Calculated properties

Task: estimate the r2SCAN result for orthorhombic AgSn2InTe4 (Imma) (Imma atomic arrangement with 46% mixed pairs).
Answer: volume 29.5 Å³/atom